Computed values

crystal, space group, system, method, remark, result
Cs2KYBr6, P21/c, -, r2SCAN+rVV10, -, electron mass (normal to the ab plane) 2.1 m_e; electron mass (along b) 3.5 m_e; electron mass (along a) 4.4 m_e
NbKN2, "P41212, no. 92", He_i, LAK, in a cell of 16 atoms, binding energy of one added He atom -0.52 eV; volume that one added He atom takes up 2.8 Å³
V2ZrO7, "Pa-3, no. 205", conduction-band electrons, HSE06 + SOC, -, highest power factor over relaxation time (300 K) 11 ×10¹⁰ W/(m K² s); highest power factor over relaxation time (600 K) 28 ×10¹⁰ W/(m K² s); highest power factor over relaxation time (900 K) 41 ×10¹⁰ W/(m K² s)
Ca2ZnSn2, C2/m, -, DFT (r2SCAN), -, elastic constant (C44) 30.5 GPa; elastic constant (C55) 33.9 GPa; elastic constant (C66) 26.0 GPa; elastic constant (C15) 4.2 GPa; elastic constant (C25) 5.3 GPa; elastic constant (C35) -3.4 GPa